## monoclinic C17H21BrO in P21
r2SCAN+rVV10 results
ΔE(VB1–VB2): 0.00 eV

## orthorhombic HfBaSe3 in Cmcm
r2SCAN+rVV10 results
ΔE(VB1–VB2): 0.00 eV

## Cs2Mg(SeO4)2·6H2O in P21/c
DFT-r2SCAN results
ΔE(VB1–VB2): 0.00 eV

## monoclinic Hg3O5As in P21/c
DFT-r2SCAN results
ΔE(VB1–VB2): 0.00 eV

## tetragonal ordered Mg0.25Hg0.25Zn0.5S in I-42m
DFT-r2SCAN results
ΔE(VB1–VB2): 0.00 eV

## orthorhombic RuNa2H6 in Cmcm
DFT-r2SCAN results
ΔE(VB1–VB2): 0.85 eV

## Na2WO2F4 in Pbcn
DFT-r2SCAN results
ΔE(VB1–VB2): 0.00 eV

## monoclinic C14H8AuFeN7 in C2/m
r2SCAN+rVV10 results
ΔE(VB1–VB2): 0.05 eV